DFT results

## hexagonal CoNa6Se4 [P63mc, no. 186], (10-10) slab, top layer Na, then 2 Na
r2SCAN results
moment within spheres of topmost atoms (Co): 2.39 μB

## orthorhombic WScO4 [Cmmm, no. 65], (131) slab, top layer O, then O and ScW
r2SCAN+U results
moment within spheres of topmost atoms (W): 0.36 μB

## triclinic Nb2Cu3O8 [P-1, no. 2], (001) slab, top layer a half layer of Cu, then O
r2SCAN results
moment within spheres of topmost atoms (Cu): 0.59 μB

## L10-ordered IrMn, (101) slab, top layer IrMn, then IrMn
r2SCAN results
moment within spheres of topmost atoms (Mn): 3.88 μB